Calculated properties

Hf₂TaPtSi₄ (space group #25) / DFT (PBEsol) / unit cell volume: 127.4 Å³ / number of atoms in the cell: 8 / volume per atom: 15.92 Å³
hexagonal GeSe / r²SCAN+rVV10 / unit cell volume: 189.7 Å³ / number of formula units Z: 4 / volume per atom: 23.71 Å³
AlB2-type WB₂ / HISS / unit cell volume: 25.71 Å³ / number of atoms in the cell: 3
La6PuO12 (space group R-3) / r²SCAN+U / unit cell volume (hexagonal axes, Z = 3): 945.6 Å³ / volume per atom: 16.59 Å³